## rhombohedral C21H15BiO6 in R3
r2SCAN+rVV10 results
first-order pressure coefficient of the electronic gap: -144 meV/GPa
calculated volume deformation potential of the band gap aV: 2.19 eV
calculated derivative of the smallest direct gap with respect to ln V: 2.22 eV
bulk modulus B: 15.2 GPa

## V3Ta2NbC6 in P-3m1
PBEsol results
C33: 583.7 GPa
C44: 257.3 GPa
Hill-averaged Poisson ratio: 0.216
polycrystalline longitudinal sound velocity: 8.113 km s⁻¹
vt (polycrystal): 4.880 km s⁻¹
ΘD (elastic): 748.4 K